1. Ti₄VTe₈ (R3̄m): HSE06 calculated band gap 0.00 eV
2. CsZrSe₂F (P2₁/m): r2SCAN+rVV10 calculated band gap 1.60 eV